1. InRhBa₂N in P4/mmm: r2SCAN+rVV10 Ba 5p orbital occupancy per atom 5.9, Ba 5p-band center vs. E_F (occupied states) -13.55 eV, Rh 4d orbital occupancy per atom 8.0, Rh 4d-band center vs. E_F (occupied states) -2.53 eV, In 5s orbital occupancy per atom 1.7, In 5s-band center vs. E_F (occupied states) -5.18 eV
2. CdPbRb₂F₆ in Fm3̄m: r2SCAN meta-GGA Rb 4p orbital occupancy per atom 6.0, normalized first moment of the occupied Rb 4p projected density of states about the VBM -9.81 eV, Pb 6s orbital occupancy per atom 1.8, normalized first moment of the occupied Pb 6s projected density of states about the VBM -4.87 eV, Pb 6p orbital occupancy per atom 0.7, normalized first moment of the occupied Pb 6p projected density of states about the VBM -4.03 eV